Mg8Hg23BPS31 [Cm, #8]
functional: HSEsol
net moment: 0.00 μB per formula unit

LaIr2 [Fd-3m, #227]
functional: r²SCAN
total spin moment: 0.00 μB/formula unit

HgSnF6 [R-3, #148]
functional: r²SCAN+rVV10
magnetic moment: 0.00 μB per formula unit

Ni6GaGe [P-6m2]
functional: r²SCAN+rVV10
remark: the magnetic order is undecided
magnetic moment: 0.54 μB/formula unit

RbMgAu4 [Cmmm, #65]
functional: r²SCAN
net magnetic moment per formula unit: 0.00 μB

D022 VPt3 [I4/mmm]
functional: r²SCAN
remark: other calculations of this phase find no net moment
net moment per formula unit: 1.06 μB

Mn2HTe [P2_1, #4]
functional: r²SCAN
magnetic moment: 0.00 μB per formula unit

Mn2AlN [P6_3/mmc, #194]
functional: r²SCAN
magnetic moment: 0.00 μB per formula unit

CsPt4Si4 [I4/m, #87]
functional: r²SCAN
net moment per formula unit: 0.00 μB

W3ReS5Se3 [P3m1, #156]
functional: optB88-vdW
net magnetic moment: 0.00 μB/formula unit

MoPt2Ni [P4/mmm, #123]
functional: HSE12s
remark: another spin order may be lower
magnetic moment: 4.14 μB/formula unit

Nd3FeO6 [Cmc2_1, #36]
functional: r²SCAN+U
remark: 4f moments left out
total magnetic moment: 5.0 μB per formula unit

SrAcPt2P2 [P2_1, #4]
functional: r²SCAN
magnetic moment: 0.00 μB per formula unit

Hf2FeCu [P4/mmm, #123]
functional: HSE06
remark: another spin order may be lower
total spin moment: 0.56 μB per formula unit

AcP [Fm-3m, #225]
functional: HSE06
magnetic moment: 0.00 μB/formula unit

Hf2Ta5In [P4/mmm, #123]
functional: r²SCAN
total spin moment per formula unit: 0.00 μB

CsFeHfF7 [Cmcm, #63]
functional: PBE+U
remark: another spin order may be lower
magnetic moment: 4.0 μB per formula unit

MoFeCoPb [F-43m]
functional: r²SCAN-L
remark: another spin order may be lower
net moment: 3.0 μB per formula unit

CsCl-type CoFe
functional: AM05
net magnetic moment: 4.43 μB per formula unit

MnCoNiTl [F-43m, #216]
functional: r²SCAN
remark: another spin order may be lower
net moment: 5.46 μB per formula unit

Cs2NaVI6 [P-3m1, #164]
functional: MN15-L
remark: another spin order may be lower
magnetic moment per formula unit: 2.0 μB

Co9H5 [I4/mmm, #139]
functional: r²SCAN
total spin moment: 13.93 μB per formula unit

Y8BiMn7O24 [P-1, #2]
functional: r²SCAN+U
total magnetic moment: 28.0 μB/formula unit

Na3FeO4 [C2/m, #12]
functional: r²SCAN+U
remark: the magnetic order is undecided
total magnetic moment: 3.31 μB per formula unit